compound	symmetry	system	method	remark	result
BaSrTa$_2$O$_7$	Immm	hole carriers	HSE06+SOC	-	Seebeck coefficient at 300 K (doping 1e+18 per cm³) 655 μV/K; Seebeck coefficient at 300 K (doping 1e+19 per cm³) 456 μV/K; Seebeck coefficient at 300 K (doping 1e+20 per cm³) 258 μV/K; Seebeck coefficient at 300 K (doping 1e+21 per cm³) 76 μV/K
Zr$_3$Zn$_2$Sn	P4/mmm	-	PET-OMAD-S (machine-learned potential)	-	highest zone-centre vibration of the computed cell 230.1 cm⁻¹
ScHfSb$_2$	R-3m	-	r2SCAN	-	electrons per atom (filled shells, Sc 3d) 1.9; band centre from the Fermi level (filled shells, Sc 3d) -2.68 eV; electrons per atom (filled shells, Hf 5d) 3.0; band centre from the Fermi level (filled shells, Hf 5d) -3.11 eV; electrons per atom (filled shells, Sb 5s) 1.5; band centre from the Fermi level (filled shells, Sb 5s) -10.22 eV
La$_2$O(110) slab	P4/mmm	7.7 Å slab	r2SCAN+SOC	doubtful: it includes the strain energy of another functional's geometry	surface energy 0.7 J/m2
RhPtAg	P4/nmm	-	r2SCAN	-	colour CIELAB (L*) 89; colour CIELAB (a*) -3; colour CIELAB (b*) 5; colour CIELAB (C*) 6
Cs2HgPdCl6	I4/mmm	holes	HSE06+SOC	-	Seebeck coefficient at 600 K (doping 1e+18 per cm³) 673 μV/K; Seebeck coefficient at 600 K (doping 1e+19 per cm³) 475 μV/K; Seebeck coefficient at 600 K (doping 1e+20 per cm³) 277 μV/K; Seebeck coefficient at 600 K (doping 1e+21 per cm³) 95 μV/K
Ti$_3$Nb$_3$Pt$_2$	Pmm2	-	r2SCAN+SOC	-	computed band gap 0.0 eV
Cs$_2$NaVO$_4$	P2$_1$/m	mobile electrons	HSE06+SOC	-	Seebeck coefficient at 300 K (doping 1e+18 per cm³) -664 μV/K; Seebeck coefficient at 300 K (doping 1e+19 per cm³) -466 μV/K; Seebeck coefficient at 300 K (doping 1e+20 per cm³) -271 μV/K; Seebeck coefficient at 300 K (doping 1e+21 per cm³) -99 μV/K
amorphous Sn63Zn19Si10Ga8 oxide	-	-	r2SCAN with HSE06's shift	a learned potential made the glass	computed Tauc gap 2.460 eV; refractive index at 633 nm 2.003
GeSi3C3Sn	Cm	+0.5% biaxial strain in the (010) plane	r2SCAN	-	energy relative to the unstrained cell 0.713 meV/atom; mean in-plane stress, positive in tension 1.728 GPa
DyCo₄B	P6/mmm, #191	-	r2SCAN	-	mean Bader charge (Dy) 1.55 e; mean Bader charge (Co) -0.26 e; mean Bader charge (B) -0.51 e
K$_2$PoI$_6$	I4/m	-	PBEsol	-	mean electron mass 0.56 m_e
SrCaHf2O6	Imm2	-	r2SCAN	-	strongest Raman line 105 cm-1; strongest Raman line percent of area 20; strongest Raman line efficiency 37 ×10⁻⁹ per cm per sr; total Raman efficiency 190 ×10⁻⁹ per cm per sr; mean electronic permittivity 4.08
KNa$_2$Au$_3$Sb$_2$	R-3m	-	revPBE0	-	volume 28 Å³/atom
Cs$_3$KTh$_2$S$_6$	C2/m	-	r2SCAN+rVV10	-	electron mass (along b) 0.48 m_e; electron mass (along c) 0.61 m_e; electron mass (normal to the bc plane) 4.7 m_e
AgInSe$_{1.792}$S$_{0.208}$	I-42d	statistically disordered mixed crystal	HSE06	-	computed band gap with spin-orbit coupling 0.96 eV; computed gap bowing 0.01 eV
Li$_4$NpO$_5$	I4/m	-	r2SCAN+rVV10	-	energy of formation -2.6 eV/atom
Y$_3$TaO$_7$	P1	-	HSE06	-	computed least direct gap 5.16 eV; computed band gap with spin-orbit coupling 5.02 eV; computed least direct gap with spin-orbit coupling 5.10 eV
Ba6As3S	P21/c	-	r2SCAN+rVV10	-	states at the Fermi level 0.33 per eV per atom
TlFe$_2$PdCl$_8$	C2/m	-	r2SCAN+U+rVV10	-	largest spin moment within a sphere 3.82 μB
K2YNb5O15	Cmmm	-	GW (G₀W₀@r2SCAN)	-	computed band gap 3.2 eV
MnFe$_4$Al$_3$	P4/mmm	+1% [001] uniaxial strain	HISS	doubtful: it relaxed to a cell whose proportions differ from the given one's by over 8%	computed band gap 0.0 eV
zinc blende HgTe	-	hole carriers	r2SCAN+SOC	The undoped crystal's own electrons and holes change the coefficient by 10 μV/K or more up to 10¹⁹ per cm³ at 300 K, up to 10¹⁹ at 600 K and up to 10²⁰ at 900 K, and the second set's often at heavier doping and lower temperature too. Those values, of which some even have their sign reversed, hang on the gap, and on giving electrons and holes the same relaxation time. r2SCAN can close a real gap. HSE06 gives these bands no gap	highest power factor over relaxation time (with a coefficient of at least 100 microvolt per K, 600 K) 12 ×10¹⁰ W/(m K² s); highest power factor over relaxation time (with a coefficient of at least 100 microvolt per K, 900 K) 25 ×10¹⁰ W/(m K² s)
Bi$_6$ZnO$_8$(SO$_4$)$_2$	C2	-	r2SCAN	-	elastic constant (C46) -3.0 GPa